Simulation summary

formula  space group  theory  r2SCAN band gap without spin-orbit coupling [eV]
orthorhombic MgLaKS3  Pnma, #62  r2SCAN  3.04